{"formula": "Au3InSb2", "sg": "I4/mmm, #139", "xc": "r2SCAN", "cell volume per atom [Å3/atom]": 23.2}
{"formula": "In3Ga2Al3As8", "sg": "Cm, #8", "case": "neutral antisite gallium on the indium sublattice (site 3 of 3), 48-atom cell, from the pure elements", "xc": "PET-OMAD-S (machine-learned potential)", "energy of formation [eV]": -0.35}
{"formula": "CaMgGe", "sg": "Pnma, #62", "case": "lithium-for-magnesium substitution, in the growth that favours it most", "xc": "r2SCAN with HSE06 band edges", "remark": "Its formation energy is below zero at every Fermi level, so either the crystal takes up this defect in bulk, or a competing phase that would limit it isn't listed", "defect formation energy with EF halfway between the VBM and CBM [eV]": -0.31}
{"formula": "LiBaGaN2", "sg": "P21/c, #14", "xc": "r2SCAN+U, at the ground state's structure", "Ce(III) 5d level depth below EC (est.) [eV]": 0.54}
{"formula": "Ca4O3F2", "sg": "C2/m", "case": "at 600 K", "xc": "r2SCAN", "frequency below which phonons contribute 50% of κL in 100 nm grains [1/cm]": 108, "frequency below which phonons contribute 90% of κL in 100 nm grains [1/cm]": 241}
{"formula": "Sb8Se3", "sg": "R-3m, #166", "xc": "r2SCAN+rVV10", "interband imaginary permittivity ε″ at 0.5 eV": 44, "interband imaginary permittivity ε″ at 0.75 eV": 29, "interband imaginary permittivity ε″ at 1 eV": 23, "interband imaginary permittivity ε″ at 1.25 eV": 25, "interband imaginary permittivity ε″ at 1.5 eV": 33, "interband imaginary permittivity ε″ at 2 eV": 41}
{"formula": "CoRhP", "sg": "Pnma, #62", "xc": "r2SCAN", "main component Vzz of the EFG tensor at P [×10²¹ V/m²]": -2.28, "P quadrupolar asymmetry parameter ηQ": 0.35}
{"formula": "CaIr2GaAs", "sg": "P4/nmm, #129", "xc": "r2SCAN", "remark": "metallic, and in good metals electrons carry most of the heat", "K/μ": 2.83, "longitudinal speed of sound [km/s]": 4.54, "sound velocity vT (shear mode) [km/s]": 2.22, "average sound velocity [km/s]": 2.50, "Debye characteristic temperature [K]": 285, "lower limit of lattice thermal conductivity [W/(m·K)]": 0.73}
{"formula": "NiSi", "sg": "Pmmn", "xc": "r2SCAN", "phonon contribution to the Helmholtz free energy (T = 50 K) [meV/atom]": 47, "phonon contribution to the Helmholtz free energy (T = 100 K) [meV/atom]": 45, "phonon contribution to the Helmholtz free energy (T = 200 K) [meV/atom]": 35, "phonon contribution to the Helmholtz free energy (T = 298 K) [meV/atom]": 15, "phonon contribution to the Helmholtz free energy (T = 600 K) [meV/atom]": -87, "phonon contribution to the Helmholtz free energy (T = 1000 K) [meV/atom]": -280}
{"formula": "CuW0.75Mo0.25O4", "sg": "P-1", "case": "random alloy", "xc": "HSE06", "calculated bandgap [eV]": 3.39}
{"formula": "monoclinic Sr2SiO4", "xc": "HSE06", "calculated bandgap [eV]": 6.44}
{"formula": "Sr3Ga2Al", "sg": "P21/c, #14", "xc": "r2SCAN", "average Bader charge of Sr [e]": 1.22, "average Bader charge of Ga [e]": -1.57, "average Bader charge of Al [e]": -0.52}
{"formula": "Ibam Ba2ZnAs2(010) on P-4m2 HgCdTe2(100) [zincblende (110)]", "xc": "r2SCAN+rVV10", "work of separation [J/m²]": 0.47, "shortest distance across the interface [Å]": 2.66, "interfacial dipole energy [eV]": -1.58}
{"formula": "NiPd2B", "sg": "Pmma, #51", "xc": "r2SCAN", "calculated bandgap [eV]": 0.00}
{"formula": "Mg3Ru2IrSn3", "sg": "P-62m", "xc": "r2SCAN", "main component Vzz of the EFG tensor at Mg [×10²¹ V/m²]": -1.52, "Mg quadrupolar asymmetry parameter ηQ": 0.12, "magnitude of CQ(Mg) [MHz]": 7.32, "highest NQR transition frequency for Mg [MHz]": 2.19, "main component Vzz of the EFG tensor at Ru [×10²¹ V/m²]": 4.36, "Ru quadrupolar asymmetry parameter ηQ": 0.00}
{"formula": "CsBrI6", "sg": "R-3m, #166", "xc": "PBEsol", "formation energy per atom [eV/atom]": -0.67}
{"formula": "Ba2CrSbO6", "sg": "Fm-3m", "xc": "PBEsol+U", "net magnetization [Bohr magnetons per atom]": 0.30}
{"formula": "LT-ZrMo2O8", "xc": "PBEsol", "wavenumber of the lowest-lying optical phonon at the Brillouin zone centre (negative if imaginary) [1/cm]": 28.15, "relative permittivity εr (electronic contribution, averaged over directions)": 3.754, "mean long-wavelength refractive index": 1.937}
{"formula": "V2MoRe", "sg": "Fm-3m, #225", "xc": "r2SCAN", "shear modulus G [GPa]": 118, "elastic modulus (E) [GPa]": 310}
{"formula": "C4H10N2O2", "sg": "Pnma, #62", "xc": "r2SCAN+rVV10 shifted to the HSE06 gap", "n∞": 1.52, "electronic contribution to the dielectric constant": 2.30, "refractive index at 589 nm": 1.53, "static electronic birefringence": 0.181, "birefringence at a wavelength of 589 nm": 0.194, "Abbe coefficient": 55}
{"formula": "Sr2LaAg6", "sg": "P6/mmm, #191", "xc": "r2SCAN", "reflectance at 450 nm [%]": 53, "reflectance at 550 nm [%]": 62, "reflectance at 633 nm [%]": 64, "reflectance at 650 nm [%]": 63}
{"formula": "tetradymite-type Sb2SeTe2", "case": "at 4 GPa", "xc": "vdW-DF3-opt2", "wavenumber of the lowest-lying optical phonon at the Brillouin zone centre (negative if imaginary) [1/cm]": 54.21}
{"formula": "LiPb2B5O10", "sg": "P21/m", "xc": "r2SCAN", "effective mass of electrons [m0]": 0.74}
{"formula": "HgCdS (Hg content 56.25%)/HgCdS (Hg content 18.75%) heterojunction, coherently strained to (001)-oriented InP", "xc": "HSE06 with spin–orbit coupling", "conduction band lineup (Hg0.1875Cd0.8125S measured from Hg0.5625Cd0.4375S) [eV]": 0.427, "valence band lineup (Hg0.5625Cd0.4375S measured from Hg0.1875Cd0.8125S) [eV]": 0.256, "calculated band gap Eg of Hg0.5625Cd0.4375S [eV]": 1.044, "calculated band gap Eg of Hg0.1875Cd0.8125S [eV]": 1.727}